First-principles data

Calculations on Hf<sub>2</sub>PtSSe<sub>3</sub>Te<sub>2</sub> (space group Cm, no. 8) (+1% equibiaxial strain in (001)) with HSE06+D3(BJ) yield a calculated electronic band gap of 0.76 eV. Calculations on BaGe<sub>4</sub>Sr (space group P2/m, no. 10) with SevenNet-0 (machine-learned potential) yield a minimum optical phonon frequency ω<sub>min</sub> at the Γ point (imaginary modes negative) of 30.58 cm-1. Calculations on B<sub>2</sub>Ca<sub>3</sub>O<sub>6</sub> (space group R-3c, no. 167) with r2SCAN meta-GGA yield a single-crystal elastic constant C11 of 228 GPa, a single-crystal elastic constant C12 of 126 GPa, a single-crystal elastic constant C13 of 42.2 GPa, a single-crystal elastic constant C33 of 105 GPa, a single-crystal elastic constant C44 of 24.1 GPa and a single-crystal elastic constant C14 of 7.3 GPa. Calculations on Y6RuPd5 (space group Cmmm) with r2SCAN meta-GGA yield a bulk resistivity times mean free path along the axis where the product is largest of 13.1 ×10⁻¹⁶ Ω m². With r²SCAN+SOC, we obtain for electrons in the conduction band of Nb<sub>2</sub>O<sub>10</sub>TiU (space group Fddd, no. 70) (remark: The electrons are so heavy that they may hop rather than move in bands, which the calculation assumes) a thermopower at 900 K for a doping level of 1e+18 cm⁻³ of -842 μV K⁻¹, a thermopower at 900 K for a doping level of 1e+19 cm⁻³ of -644 μV K⁻¹, a thermopower at 900 K for a doping level of 1e+20 cm⁻³ of -445 μV K⁻¹ and a thermopower at 900 K for a doping level of 1e+21 cm⁻³ of -243 μV K⁻¹. With r²SCAN+U, we obtain for NaMgVCl6 (space group P-31c) a mean local plus induced spin moment per V atom of 2 μB. Calculations on FePt<sub>9</sub>Ti<sub>2</sub> (space group P4/mmm, no. 123) with r2SCAN meta-GGA yield a Bader partial charge averaged over Ti sites of 1.70 e, a Bader partial charge averaged over Fe sites of 1.04 e and a Bader partial charge averaged over Pt sites of -0.49 e. Calculations on InSe<sub>2</sub>Zr (space group C2/m, no. 12) with r²SCAN+rVV10 yield a volume-normalized absorption cross section of a small nanosphere in water (400–700 nm) of 19 μm²/μm³ and a volume-normalized absorption cross section of a small nanosphere in water (700–1350 nm) of 10 μm²/μm³.